According to r2SCAN+rVV10, monoclinic GdInI<sub>6</sub> in No. 5 has an ionisation energy of the monolayer of 6.72 eV, a 1L electron affinity of 4.63 eV, a net magnetic moment of the monolayer of 7 μB per formula unit, a layer thickness between outermost atomic planes of 3.47 angstrom, a bulk interlayer spacing of 6.94 angstrom and a shortest interlayer contact distance d<sub>min</sub> of 4.22 angstrom.
At the r2SCAN+rVV10 level, GaSb3Se6 in Cmc21 shows an ionisation energy of the monolayer of 5.72 eV, a 1L electron affinity of 4.33 eV, a layer thickness between outermost atomic planes of 6.57 angstrom, a bulk interlayer spacing of 7.23 angstrom and a shortest interlayer contact distance d<sub>min</sub> of 3.54 angstrom.
According to r2SCAN+rVV10, triclinic C<sub>10</sub>H<sub>10</sub>O<sub>5</sub>Pb in No. 2 has an ionisation energy of the monolayer of 5.51 eV, a 1L electron affinity of 1.34 eV, a layer thickness between outermost atomic planes of 10.27 angstrom, a bulk interlayer spacing of 9.20 angstrom and a shortest interlayer contact distance d<sub>min</sub> of 2.00 angstrom.